Calculations on Sr2LaCoMnO7 (space group Cm) with r2SCAN+U yield a mean on site force constant (Sr) of 122 N/m, a mean on site force constant (La) of 172 N/m, a mean on site force constant (Co) of 347 N/m, a mean on site force constant (Mn) of 325 N/m and a mean on site force constant (O) of 128 N/m.
With r²SCAN, we obtain for RbBe2PH2 (space group Cmcm) a mean on site force constant (Rb) of 28 N/m, a mean on site force constant (Be) of 168 N/m, a mean on site force constant (P) of 176 N/m and a mean on site force constant (H) of 80 N/m.
Calculations on InGeTe3 (space group P-31m) with r2SCAN+rVV10 yield a mean on site force constant (In) of 69 N/m, a mean on site force constant (Ge) of 185 N/m and a mean on site force constant (Te) of 90 N/m.
With r2SCAN+rVV10, we obtain for Ca5TeSe4 (space group I4/m) a mean on site force constant (Ca) of 76 N/m, a mean on site force constant (Te) of 102 N/m and a mean on site force constant (Se) of 80 N/m.
Calculations on In3AsS3 (space group Cm) with r2SCAN+rVV10 yield a mean on site force constant (In) of 153 N/m, a mean on site force constant (As) of 172 N/m and a mean on site force constant (S) of 119 N/m.
With r²SCAN, we obtain for Pr2Cu2O5 (space group Pbam) a mean on site force constant (Pr) of 173 N/m, a mean on site force constant (Cu) of 248 N/m and a mean on site force constant (O) of 152 N/m.
Calculations on Er2CdS4 (space group Fd-3m) with r²SCAN yield a mean on site force constant (Er) of 145 N/m, a mean on site force constant (Cd) of 80 N/m and a mean on site force constant (S) of 114 N/m.
Calculations on hexagonal Pd2Ge (space group P-62m) with r²SCAN yield a mean on site force constant (Pd) of 116 N/m and a mean on site force constant (Ge) of 139 N/m.
Calculations on GdGaO3 (space group Pnma) with r²SCAN yield a mean on site force constant (Gd) of 222 N/m, a mean on site force constant (Ga) of 270 N/m and a mean on site force constant (O) of 188 N/m.
Calculations on Ba3Al2Sn2 (space group Immm) with r²SCAN yield a mean on site force constant (Ba) of 47 N/m, a mean on site force constant (Al) of 85 N/m and a mean on site force constant (Sn) of 72 N/m.
With r²SCAN, we obtain for antiperovskite Sc3InN a mean on site force constant (Sc) of 145 N/m, a mean on site force constant (In) of 106 N/m and a mean on site force constant (N) of 169 N/m.
Calculations on Mn4OF6 (space group P42/nmc) with r2SCAN+U yield a mean on site force constant (Mn) of 145 N/m, a mean on site force constant (O) of 184 N/m and a mean on site force constant (F) of 89 N/m.
Calculations on perovskite LaZrO2N with r²SCAN yield a mean on site force constant (La) of 160 N/m, a mean on site force constant (Zr) of 307 N/m, a mean on site force constant (O) of 157 N/m and a mean on site force constant (N) of 176 N/m.
With r2SCAN+U, we obtain for NiIn2GeO6 (space group R3) a mean on site force constant (Ni) of 184 N/m, a mean on site force constant (In) of 275 N/m, a mean on site force constant (Ge) of 387 N/m and a mean on site force constant (O) of 219 N/m.
With r²SCAN, we obtain for Sr3CaPtO6 (space group R-3c) a mean on site force constant (Sr) of 118 N/m, a mean on site force constant (Ca) of 183 N/m, a mean on site force constant (Pt) of 646 N/m and a mean on site force constant (O) of 162 N/m.
Calculations on ilmenite-type NaMgCl3 with r²SCAN yield a mean on site force constant (Na) of 36 N/m, a mean on site force constant (Mg) of 88 N/m and a mean on site force constant (Cl) of 63 N/m.